Y2Hf4Al3N3 (space group C2/c) was studied in r2SCAN meta-GGA, where its ΔE$_{hull}$ equals 24 meV atom⁻¹, its cohesive energy E$_c$ equals 6.12 eV/atom, its density of states at the Fermi energy equals 0.38 per eV per atom, its bare electronic specific heat coefficient γ equals 10.6 mJ/(mol K²), its mass per unit volume equals 8.40 g/cc and its formation energy E$_f$ calculated with spin–orbit coupling (SOC) equals -1.219 eV/atom.
Al$_4$CaPd$_2$Sc (space group Amm2, No. 38) was studied in r2SCAN meta-GGA, where its ΔE$_{hull}$ equals 31 meV atom⁻¹, its cohesive energy E$_c$ equals 4.31 eV/atom, its density of states at the Fermi energy equals 0.50 per eV per atom, its bare electronic specific heat coefficient γ equals 9.44 mJ/(mol K²) and its mass per unit volume equals 4.60 g/cc.
CCr$_3$Ga (space group Pm$\bar{3}$m, No. 221) was studied in r2SCAN meta-GGA, where its ΔE$_{hull}$ equals 81 meV atom⁻¹, its cohesive energy E$_c$ equals 4.19 eV/atom, its density of states at the Fermi energy equals 0.41 per eV per atom, its bare electronic specific heat coefficient γ equals 4.85 mJ/(mol K²) and its mass per unit volume equals 6.40 g/cc.
Within r2SCAN meta-GGA, GeNi$_8$Rh$_2$ (space group C2/m, No. 12) is found to have a ΔE$_{hull}$ of 74 meV atom⁻¹, a cohesive energy E$_c$ of 4.78 eV/atom, a density of states at the Fermi energy of 1.03 per eV per atom, a bare electronic specific heat coefficient γ of 26.6 mJ/(mol K²) and a mass per unit volume of 9.89 g/cc.
La2Ni3InSi4 (space group P-4m2) was studied in r2SCAN meta-GGA, where its ΔE$_{hull}$ equals 57 meV atom⁻¹, its cohesive energy E$_c$ equals 4.98 eV/atom, its density of states at the Fermi energy equals 0.36 per eV per atom, its bare electronic specific heat coefficient γ equals 8.6 mJ/(mol K²) and its mass per unit volume equals 6.51 g/cc.
Within r2SCAN meta-GGA, AgPdPtY (space group Pmmm, No. 47) is found to have a ΔE$_{hull}$ of 49 meV atom⁻¹, a cohesive energy E$_c$ of 4.97 eV/atom, a density of states at the Fermi energy of 0.18 per eV per atom, a bare electronic specific heat coefficient γ of 1.68 mJ/(mol K²), a mass per unit volume of 11.55 g/cc and a formation energy E$_f$ calculated with spin–orbit coupling (SOC) of -0.760 eV/atom.
Au$_2$GaSr$_5$ (space group I4/mcm, No. 140) was studied in r2SCAN meta-GGA, where its ΔE$_{hull}$ equals 12 meV atom⁻¹, its cohesive energy E$_c$ equals 2.89 eV/atom, its density of states at the Fermi energy equals 0.62 per eV per atom, its bare electronic specific heat coefficient γ equals 11.76 mJ/(mol K²), its mass per unit volume equals 5.50 g/cc and its formation energy E$_f$ calculated with spin–orbit coupling (SOC) equals -0.563 eV/atom.
Within r2SCAN meta-GGA, AgAu$_2$La$_3$ (space group P4/mmm, No. 123) is found to have a ΔE$_{hull}$ of 44 meV atom⁻¹, a cohesive energy E$_c$ of 4.23 eV/atom, a density of states at the Fermi energy of 0.76 per eV per atom, a bare electronic specific heat coefficient γ of 10.74 mJ/(mol K²), a mass per unit volume of 9.36 g/cc and a formation energy E$_f$ calculated with spin–orbit coupling (SOC) of -0.661 eV/atom.
Within r2SCAN meta-GGA, MgPd6Au2 (space group C2/m) is found to have a ΔE$_{hull}$ of 8 meV atom⁻¹, a cohesive energy E$_c$ of 3.96 eV/atom, a density of states at the Fermi energy of 0.83 per eV per atom, a bare electronic specific heat coefficient γ of 17.55 mJ/(mol K²), a mass per unit volume of 12.51 g/cc and a formation energy E$_f$ calculated with spin–orbit coupling (SOC) of -0.283 eV/atom.
Within r2SCAN+rVV10, La$_2$TeZn (space group Cmcm, No. 63) is found to have a ΔE$_{hull}$ of 68 meV atom⁻¹, a cohesive energy E$_c$ of 4.17 eV/atom, a density of states at the Fermi energy of 0.65 per eV per atom, a bare electronic specific heat coefficient γ of 6.16 mJ/(mol K²), a mass per unit volume of 6.28 g/cc and a formation energy E$_f$ calculated with spin–orbit coupling (SOC) of -1.011 eV/atom.
Within r2SCAN meta-GGA, Ni$_4$P$_2$Zr (space group P4$_2$/mnm, No. 136) is found to have a ΔE$_{hull}$ of 0.0 meV atom⁻¹, a cohesive energy E$_c$ of 5.29 eV/atom, a density of states at the Fermi energy of 0.82 per eV per atom, a bare electronic specific heat coefficient γ of 13.58 mJ/(mol K²) and a mass per unit volume of 7.64 g/cc.
Within r2SCAN meta-GGA, CuRh$_4$Sn$_2$Y (space group R$\bar{3}$m, No. 166) is found to have a ΔE$_{hull}$ of 22 meV atom⁻¹, a cohesive energy E$_c$ of 5.11 eV/atom, a density of states at the Fermi energy of 0.34 per eV per atom, a bare electronic specific heat coefficient γ of 6.48 mJ/(mol K²), a mass per unit volume of 10.16 g/cc and a formation energy E$_f$ calculated with spin–orbit coupling (SOC) of -0.565 eV/atom.
Au$_8$CuGe$_2$ (space group C2/m, No. 12) was studied in r2SCAN meta-GGA, where its ΔE$_{hull}$ equals 98 meV atom⁻¹, its cohesive energy E$_c$ equals 3.46 eV/atom, its density of states at the Fermi energy equals 0.31 per eV per atom, its bare electronic specific heat coefficient γ equals 7.9 mJ/(mol K²), its mass per unit volume equals 15.38 g/cc and its formation energy E$_f$ calculated with spin–orbit coupling (SOC) equals 0.084 eV/atom.
Within r2SCAN meta-GGA, Ge$_4$IrPd$_3$Sc$_2$ (space group P$\bar{4}$m2, No. 115) is found to have a ΔE$_{hull}$ of 130 meV atom⁻¹, a cohesive energy E$_c$ of 4.94 eV/atom, a density of states at the Fermi energy of 0.49 per eV per atom, a bare electronic specific heat coefficient γ of 11.6 mJ/(mol K²), a mass per unit volume of 8.63 g/cc and a formation energy E$_f$ calculated with spin–orbit coupling (SOC) of -0.640 eV/atom.
AuHfPt (space group I4mm, No. 107) was studied in r2SCAN meta-GGA, where its ΔE$_{hull}$ equals 6 meV atom⁻¹, its cohesive energy E$_c$ equals 6.13 eV/atom, its density of states at the Fermi energy equals 0.31 per eV per atom, its bare electronic specific heat coefficient γ equals 2.22 mJ/(mol K²), its mass per unit volume equals 17.85 g/cc and its formation energy E$_f$ calculated with spin–orbit coupling (SOC) equals -0.973 eV/atom.
CoCr$_3$Ta$_2$ (space group R$\bar{3}$m, No. 166) was studied in r2SCAN meta-GGA, where its ΔE$_{hull}$ equals 112 meV atom⁻¹, its cohesive energy E$_c$ equals 5.16 eV/atom, its density of states at the Fermi energy equals 0.73 per eV per atom, its bare electronic specific heat coefficient γ equals 10.32 mJ/(mol K²), its mass per unit volume equals 11.83 g/cc and its formation energy E$_f$ calculated with spin–orbit coupling (SOC) equals 0.018 eV/atom.
Al$_{19}$Gd$_3$Ni$_5$ (space group Cmcm, No. 63) was studied in r2SCAN meta-GGA, where its ΔE$_{hull}$ equals 4 meV atom⁻¹, its cohesive energy E$_c$ equals 4.36 eV/atom, its density of states at the Fermi energy equals 0.25 per eV per atom, its bare electronic specific heat coefficient γ equals 15.7 mJ/(mol K²) and its mass per unit volume equals 4.88 g/cc.
Within r2SCAN meta-GGA, Ni$_2$SbSnTi$_2$ (space group R3m, No. 160) is found to have a ΔE$_{hull}$ of 13 meV atom⁻¹, a cohesive energy E$_c$ of 4.66 eV/atom, a density of states at the Fermi energy of 0.57 per eV per atom, a bare electronic specific heat coefficient γ of 8.10 mJ/(mol K²), a mass per unit volume of 7.31 g/cc and a formation energy E$_f$ calculated with spin–orbit coupling (SOC) of -0.580 eV/atom.
Within r2SCAN+rVV10, La$_5$Sb$_2$Si$_2$ (space group Cmce, No. 64) is found to have a ΔE$_{hull}$ of 7 meV atom⁻¹, a cohesive energy E$_c$ of 5.12 eV/atom, a density of states at the Fermi energy of 0.67 per eV per atom, a bare electronic specific heat coefficient γ of 14.22 mJ/(mol K²), a mass per unit volume of 6.07 g/cc and a formation energy E$_f$ calculated with spin–orbit coupling (SOC) of -1.080 eV/atom.
Within r2SCAN+rVV10, AgIn$_2$MnTe$_4$ (space group Fmm2, No. 42) is found to have a ΔE$_{hull}$ of 91 meV atom⁻¹, a cohesive energy E$_c$ of 3.07 eV/atom, a density of states at the Fermi energy of 0.24 per eV per atom, a bare electronic specific heat coefficient γ of 4.48 mJ/(mol K²), a mass per unit volume of 5.59 g/cc and a formation energy E$_f$ calculated with spin–orbit coupling (SOC) of -0.316 eV/atom.
Within r2SCAN meta-GGA, Ce$_3$N$_8$Nd$_5$ (space group R$\bar{3}$m, No. 166) is found to have a ΔE$_{hull}$ of 2 meV atom⁻¹, a density of states at the Fermi energy of 0.49 per eV per atom, a bare electronic specific heat coefficient γ of 18.6 mJ/(mol K²), a mass per unit volume of 7.76 g/cc and a net magnetisation (Nd-4f moments not included) of 0.00 μB per formula unit.
La6RhAu3 (space group P21/c) was studied in r2SCAN meta-GGA, where its ΔE$_{hull}$ equals 76 meV atom⁻¹, its cohesive energy E$_c$ equals 4.60 eV/atom, its density of states at the Fermi energy equals 0.96 per eV per atom, its bare electronic specific heat coefficient γ equals 22.5 mJ/(mol K²), its mass per unit volume equals 8.03 g/cc and its formation energy E$_f$ calculated with spin–orbit coupling (SOC) equals -0.688 eV/atom.
Ag$_5$LaLi$_4$ (space group P4/mmm, No. 123) was studied in r2SCAN meta-GGA, where its ΔE$_{hull}$ equals 48 meV atom⁻¹, its cohesive energy E$_c$ equals 2.62 eV/atom, its density of states at the Fermi energy equals 0.42 per eV per atom, its bare electronic specific heat coefficient γ equals 9.8 mJ/(mol K²) and its mass per unit volume equals 6.54 g/cc.
Al$_3$Ga$_4$Zn$_4$ (space group P$\bar{1}$, No. 2) was studied in r2SCAN meta-GGA, where its ΔE$_{hull}$ equals 78 meV atom⁻¹, its cohesive energy E$_c$ equals 2.47 eV/atom, its density of states at the Fermi energy equals 0.32 per eV per atom, its bare electronic specific heat coefficient γ equals 8.5 mJ/(mol K²) and its mass per unit volume equals 5.68 g/cc.
InSr$_3$ (space group P4/mmm, No. 123) was studied in r2SCAN meta-GGA, where its ΔE$_{hull}$ equals 65 meV atom⁻¹, its cohesive energy E$_c$ equals 2.22 eV/atom, its density of states at the Fermi energy equals 0.72 per eV per atom, its bare electronic specific heat coefficient γ equals 6.84 mJ/(mol K²) and its mass per unit volume equals 3.50 g/cc.
F$_5$HgZn (space group C2/c, No. 15) was studied in r2SCAN meta-GGA, where its ΔE$_{hull}$ equals 37 meV atom⁻¹, its cohesive energy E$_c$ equals 2.70 eV/atom, its density of states at the Fermi energy equals 0.36 per eV per atom, its bare electronic specific heat coefficient γ equals 5.95 mJ/(mol K²), its mass per unit volume equals 6.07 g/cc and its formation energy E$_f$ calculated with spin–orbit coupling (SOC) equals -1.803 eV/atom.
CaNb$_3$S$_6$ (space group P6$_3$22, No. 182) was studied in r2SCAN meta-GGA, where its ΔE$_{hull}$ equals 0.0 meV atom⁻¹, its cohesive energy E$_c$ equals 5.50 eV/atom, its density of states at the Fermi energy equals 0.38 per eV per atom, its bare electronic specific heat coefficient γ equals 9.0 mJ/(mol K²) and its mass per unit volume equals 4.04 g/cc.
AuSnY (space group P6$_3$mc, No. 186) was studied in r2SCAN meta-GGA, where its ΔE$_{hull}$ equals 51 meV atom⁻¹, its cohesive energy E$_c$ equals 4.51 eV/atom, its density of states at the Fermi energy equals 0.12 per eV per atom, its bare electronic specific heat coefficient γ equals 0.84 mJ/(mol K²), its mass per unit volume equals 9.51 g/cc and its formation energy E$_f$ calculated with spin–orbit coupling (SOC) equals -0.932 eV/atom.
Within r2SCAN meta-GGA, AuInLu (space group P$\bar{6}$2m, No. 189) is found to have a ΔE$_{hull}$ of 0.0 meV atom⁻¹, a cohesive energy E$_c$ of 4.18 eV/atom, a density of states at the Fermi energy of 0.30 per eV per atom, a bare electronic specific heat coefficient γ of 2.13 mJ/(mol K²), a mass per unit volume of 12.37 g/cc and a formation energy E$_f$ calculated with spin–orbit coupling (SOC) of -0.826 eV/atom.
C$_2$CuSTi$_4$ (space group P$\bar{6}$m2, No. 187) was studied in r2SCAN meta-GGA, where its ΔE$_{hull}$ equals 91 meV atom⁻¹, its cohesive energy E$_c$ equals 6.03 eV/atom, its density of states at the Fermi energy equals 0.46 per eV per atom, its bare electronic specific heat coefficient γ equals 8.64 mJ/(mol K²) and its mass per unit volume equals 5.08 g/cc.
Within r2SCAN meta-GGA, Mo$_2$RhTi$_3$ (space group P4/mmm, No. 123) is found to have a ΔE$_{hull}$ of 58 meV atom⁻¹, a cohesive energy E$_c$ of 5.49 eV/atom, a density of states at the Fermi energy of 0.95 per eV per atom, a bare electronic specific heat coefficient γ of 13.44 mJ/(mol K²) and a mass per unit volume of 7.92 g/cc.
MgPd6Sn (space group P4/mmm) was studied in r2SCAN meta-GGA, where its ΔE$_{hull}$ equals 5 meV atom⁻¹, its cohesive energy E$_c$ equals 4.18 eV/atom, its density of states at the Fermi energy equals 0.73 per eV per atom, its bare electronic specific heat coefficient γ equals 13.84 mJ/(mol K²), its mass per unit volume equals 10.38 g/cc and its formation energy E$_f$ calculated with spin–orbit coupling (SOC) equals -0.477 eV/atom.